Formula, Space group, Theory, rms electron speed at EF [×10⁶ m/s], Logarithmic moment ωln of the Eliashberg function [meV], Coupling-weighted RMS phonon energy [meV], Electron-phonon coupling constant λ times mean square phonon energy [meV²], Phonon energy ħω where cumulative λ(ω) reaches λ/2 [meV], ħω_max [meV]
HoZn3, Pnma, DFT (r2SCAN), 0.50, 12, 14, 79, 11, 27
ThPd₂Si₂, "I4/mmm, No. 139", DFT (r2SCAN), 0.63, 15, 21, 180, 12, 51